First-principles data

compound; space group; method; result
ordered Sn0.5Ge0.5Si2N4; No. 82; PET-OMat-S (machine-learned potential); "volume of the conventional unit cell (28 atoms) 306.2 Å³; volume per atom 10.94 Å³"
ScSn3As4; No. 221; LDA; volume of the conventional unit cell (Z = 1) 180.4 Å³
Al4TeSeS2; No. 156; PBE+D3(BJ); "volume of the conventional unit cell 193.9 Å³; number of formula units Z 1"
Si27As4; No. 217; r2SCANh; "volume of the conventional unit cell (62 atoms) 1271 Å³; volume per atom 20.50 Å³"
Li2MgSiTe4; No. 82; PET-OMat-S (machine-learned potential); volume of the conventional unit cell (16 atoms) 501.1 Å³
TiTcBe4; F-43m; r2SCAN; cell volume (24 atoms) 244.6 Å³
Ca4ZnS5; No. 166; PET-MAD-S 1.6 (machine-learned potential); "unit cell volume (hexagonal axes) 650.9 Å³; number of atoms in the cell 30; volume per atom 21.70 Å³"
LaCuGa2Al; No. 119; HSE06; "volume of the unit cell 193.9 Å³; number of formula units Z 2; volume per atom 19.39 Å³"
TaFeAs; F-43m; r2SCAN; "unit-cell volume 181.2 Å³; number of formula units Z 4"
Ga4AlP2Bi3; No. 160; LDA; "volume of the conventional unit cell (hexagonal axes, Z = 3) 784.5 Å³; volume per atom 26.15 Å³"
strontium diboride; No. 191; PBE; conventional cell volume (Z = 1) 42.09 Å³
KBiSSe; Cm; r2SCAN; unit cell volume (Z = 8) 926.6 Å³